Computed values

r²SCAN run on CuNiSb2 [P-3m1], (11-20) plane strained biaxially by +1% finished: lowest optical-branch frequency at the BZ center (negative for an imaginary mode) = 106.4 cm⁻¹
r2SCAN+rVV10 run on Ga(010) on ZrO2(210) (polar orthorhombic hafnia structure) finished: interlayer distance at the interface = 1.85 angstrom
r2SCAN+U run on MnBa2Si2O7Cl [P4bm] finished: average QTAIM atomic volume of Ba = 24.0 Å^3, average QTAIM atomic volume of Mn = 8.5 Å^3, average QTAIM atomic volume of Si = 2.9 Å^3, average QTAIM atomic volume of O = 15.6 Å^3, average QTAIM atomic volume of Cl = 25.6 Å^3
r²SCAN run on NiSr2Ge2 [C2/m] finished: absorptive part ε2 of the interband dielectric function averaged from 800 to 2500 nm = 15